compound & symmetry & case & functional & remark & result \\
\hline
Zr3Al4C6 & R-3m & holes & r2SCAN with spin–orbit coupling & The undoped crystal's own electrons and holes change the coefficient by 10 μV/K or more up to 10²¹ per cm³ at 300 K, up to 10²¹ at 600 K and up to 10²¹ at 900 K, and the second set's often at heavier doping and lower temperature too. Those values hang on the overlap, and on giving electrons and holes the same relaxation time. r2SCAN can close a real gap. HSE06 gives these bands no gap & Seebeck coefficient (1e+20 cm⁻³ doping, 600 K) 4 uV/K; Seebeck coefficient (1e+21 cm⁻³ doping, 600 K) 7 uV/K \\
barium calcium telluride BaCa₂Te₃ & No. 164 & mobile holes (h⁺) & r2SCAN with spin–orbit coupling & - & Seebeck coefficient (1e+18 cm⁻³ doping, 600 K) 540 uV/K; Seebeck coefficient (1e+19 cm⁻³ doping, 600 K) 345 uV/K; Seebeck coefficient (1e+20 cm⁻³ doping, 600 K) 168 uV/K \\
Sr2GaSbO6 & I4/m & electrons & HSE06 with spin–orbit coupling & - & Seebeck coefficient (1e+18 cm⁻³ doping, 600 K) -424 uV/K; Seebeck coefficient (1e+19 cm⁻³ doping, 600 K) -232 uV/K; Seebeck coefficient (1e+20 cm⁻³ doping, 600 K) -80 uV/K \\
Ba₂MgTeO₆ & No. 225 & electron carriers & HSE06 with spin–orbit coupling & - & Seebeck coefficient (1e+18 cm⁻³ doping, 600 K) -452 uV/K; Seebeck coefficient (1e+19 cm⁻³ doping, 600 K) -259 uV/K; Seebeck coefficient (1e+20 cm⁻³ doping, 600 K) -97 uV/K \\